Crystal & Symmetry & Case & observed & Theory & Remark & Result \\
\hline
LiNiO4Sn & Imma & neutral oxygen vacancy (V_O) & - & r2SCANh & - & change in net magnetic moment per vacancy 2 μB \\
CeMgNSb & P4/nmm & - & - & r2SCAN+rVV10 & - & density ρ 5.89 g cm⁻³; formation energy with respect to competing phases 45 meV/atom; E_coh per atom 4.58 eV atom⁻¹ \\
LaMg4Pd2 & Cmmm & - & - & r2SCAN & - & ε″ (interband, 3 eV) 8.3; ε″ (interband, 5 eV) 3.5 \\
h-BLiMnO3 & - & - & - & r2SCAN+U & without LO-TO splitting & highest Γ-point phonon frequency 1341 cm-1 \\
GeNi4P3Sr2 & P-4m2 & - & - & r2SCAN & - & shear elastic modulus 60.9 GPa; Young's modulus (Y) 154 GPa; ν 0.26; density ρ 6.07 g cm⁻³; B 109 GPa; AU 0.36 \\
InIr4Ti3 & P4/mmm & - & - & r2SCAN & - & real dielectric function ε1(633 nm) 16; ε″(633 nm) 24 \\
Ba3Ca2Mg3 & Immm & - & - & r2SCAN & - & elastic constant C44 4.8 GPa; elastic constant C55 16.4 GPa; elastic constant C66 16.0 GPa \\
F3Fe & P4332 & - & F3Fe (R-3c): saturation magnetisation 0.004 T (300 K); F3Fe (pyrochlore, Fd-3m): ordered moment 3.32 μB (for Fe, neutron diffraction) & r2SCAN+U & - & maximum local magnetic moment 4.08 μB; magnetic polarization J 0.00 T; energy by which FM order is favored over the best competing order -104 meV per magnetic atom \\
Bi2MgO6 & C2/m & - & - & PBEsol & - & lowest zone-center optical phonon frequency (negative if imaginary) -114.4 cm-1 \\
FeNi5 & P-6m2 & - & - & PET-OMat-S (machine-learned potential) & without LO-TO splitting & highest Γ-point phonon frequency 296 cm-1 \\
Cl4CuIn & I-4 & - & - & r2SCAN+rVV10 & - & energy above the convex hull 75 meV/atom; E_coh per atom 3.11 eV atom⁻¹; density ρ 3.53 g cm⁻³ \\
BaGe4Hf4O20Sr3 & P2 & - & - & r2SCAN & - & compression modulus 113 GPa \\
BeP2 & I41/amd & (103) surface plane & - & r2SCAN+rVV10 & - & surface energy per unit area 1.21 J/m2 \\
silicon aluminum yttrium magnesium oxynitride glass (Al/(Si+Al+Y+Mg) = 0.25, Y/(Si+Al+Y+Mg) = 0.11, Mg/(Si+Al+Y+Mg) = 0.1, N/(N+O) = 0.06) & - & - & - & HSE06 & a learned potential made the glass & calculated bandgap with tail states 5.085 eV \\
MgSSeZn & R3m & - & - & r2SCAN + spin-orbit coupling & - & spin-orbit splitting energy Δ0 of the valence band 0.29 eV; valence-band spin splitting 0.00 meV; spin splitting ΔCB 0.00 meV; conduction-band spin-splitting constant α 0.05 eV Å \\
Sc2AuGa & P4/mmm & - & - & r2SCAN & - & volume 19.2 A^3/atom \\